rigid-ion Morse (force field) predicts that monoclinic BaAl4O7 (space group C2/c) (+3.6% [001] uniaxial strain) has a strain energy of 6.304 meV atom⁻¹ and a uniaxial normal stress (compression negative) of 4.438 GPa.
PET-OMAD-S+D3(BJ) (machine-learned potential) gives tetragonal Al3P2As (space group I-4m2) (+3% (001) biaxial strain, out-of-plane dimension fixed) a strain energy of 19.97 meV atom⁻¹ and an avg. in-plane stress (+ = tension) of 4.850 GPa.